First-principles data

| formula | space group | functional | magnetic ions' share of the states at the poorer edge of the gap by DMFT, taken as 0 if there is no gap or a wide band sets it [%] | electronic heat capacity coefficient by DMFT [mJ/(mol K²)] |
|---|---|---|---|---|
| Ta3CoAl2C | Fd-3m | PBEsol+DMFT at 600 K with a fixed double counting | 0.00 | 7.98 |